DFT results

[r2SCAN] matlockite-type calcium hydride chloride, 600 K: phonon frequency at 50% of cumulative κ_lat (grain size 100 nm) = 124 cm-1, phonon frequency at 90% of cumulative κ_lat (grain size 100 nm) = 197 cm-1
[r2SCAN] ordered FeSe0.5S1.5 (Pm, no. 6), 600 K: phonon frequency at 50% of cumulative κ_lat (grain size 100 nm) = 150 cm-1, phonon frequency at 90% of cumulative κ_lat (grain size 100 nm) = 266 cm-1
[r2SCAN] In3SnO6 (R-3), at 600 K: phonon frequency at 50% of cumulative κ_lat (grain size 100 nm) = 57 cm-1, phonon frequency at 90% of cumulative κ_lat (grain size 100 nm) = 151 cm-1
[r2SCAN] Cu6Se8SnW (F-43m, no. 216), 600 K: phonon frequency at 50% of cumulative κ_lat (grain size 100 nm) = 30 cm-1, phonon frequency at 90% of cumulative κ_lat (grain size 100 nm) = 67 cm-1
[r2SCAN] type-IV clathrate elemental silicon, 300 K: phonon frequency at 50% of cumulative κ_lat (grain size 100 nm) = 114 cm-1, phonon frequency at 90% of cumulative κ_lat (grain size 100 nm) = 225 cm-1
[r2SCAN+rVV10] Ca4MgTe5 (R-3m), at 300 K: phonon frequency at 50% of cumulative κ_lat (grain size 100 nm) = 63 cm-1, phonon frequency at 90% of cumulative κ_lat (grain size 100 nm) = 103 cm-1
[r2SCAN] BaGa2O4 (Cmc21), at 600 K: phonon frequency at 50% of cumulative κ_lat (grain size 100 nm) = 46 cm-1, phonon frequency at 90% of cumulative κ_lat (grain size 100 nm) = 201 cm-1
[r2SCAN] aluminium nitride (P42/mnm, no. 136), 300 K: phonon frequency at 50% of cumulative κ_lat (grain size 100 nm) = 255 cm-1, phonon frequency at 90% of cumulative κ_lat (grain size 100 nm) = 434 cm-1